Within DFT (r2SCAN), Be₃F₉KZn (P6̄c2, #188) is found to have a unit cell volume of 359.8 Å³ and a number of atoms in the cell of 28.

H₃₂I₈N₈O₃₁Se (P1, #1) was studied in HSE06+D3, where its unit cell volume (80 atoms) equals 915.2 Å³.

CuMgRhZr (F4̄3m, #216) was studied in DFT (r2SCAN), where its unit cell volume equals 260.2 Å³, its number of atoms in the cell equals 16 and its volume per atom equals 16.26 Å³.

Within PET-OMat-S (machine-learned potential), Ni4CuAl3 (P4/mmm) is found to have a unit cell volume (8 atoms) of 94.30 Å³ and a volume per atom of 11.79 Å³.

C₅PbSi₅Sn (Cm, #8) was studied in PET-OMat-S (machine-learned potential), where its unit cell volume (Z = 2) equals 326.9 Å³.

Ge₂SeTe₂ (Cmc2₁, #36) was studied in r2SCAN+rVV10, where its unit cell volume (Z = 4) equals 524.6 Å³ and its volume per atom equals 26.23 Å³.

Au₂BaSe₄V (I222, #23) was studied in DFT-PBEsol, where its unit cell volume equals 414.2 Å³, its number of atoms in the cell equals 16 and its volume per atom equals 25.89 Å³.

CrPt₂V (P4/mmm, #123) was studied in DFT (LDA) (remark: doubtful), where its unit cell volume equals 53.00 Å³ and its number of atoms in the cell equals 4.

Within hybrid DFT (HSE06), BaHgO₂ (P6₃/mmc, #194) is found to have a unit cell volume (Z = 2) of 191.4 Å³ and a volume per atom of 23.92 Å³.

Ru₂UZn₂₀ (Fd3̄m, #227) was studied in DFT (r2SCAN), where its unit cell volume equals 2806 Å³ and its number of atoms in the cell equals 184.

Within DFT (r2SCAN), F₇HgNa₃ (P1, #1) is found to have a unit cell volume (Z = 1) of 188.6 Å³.

Within r2SCAN+rVV10, Ge₃Sb₃Sc₁₀ (Amm2, #38) is found to have a unit cell volume (32 atoms) of 681.3 Å³.

Within PET-OMat-S+D3(BJ) (machine-learned potential), InGaMgO4 (R3m) is found to have a unit cell volume (hexagonal axes, Z = 3) of 249.1 Å³.

CaAuP (F-43m) was studied in DFT (r2SCAN), where its unit cell volume (Z = 4) equals 264.4 Å³.

Within vdW-DF3-opt1, β-plumbic oxide (P4₂/mnm, #136) is found to have a unit cell volume of 86.41 Å³ and a number of atoms in the cell of 6.

Within DFT (r2SCAN), PY₃ (Pnma, #62) is found to have a unit cell volume (Z = 4) of 427.0 Å³.